## rhombohedral Sc2AuSe (R-3m)
r²SCAN results
wavelength (dip in reflectance): 700 nm
reflectance (dip in reflectance): 44 %

## monoclinic La4Rh2Ag5 (P2/m)
r²SCAN results
bulk modulus: 64 GPa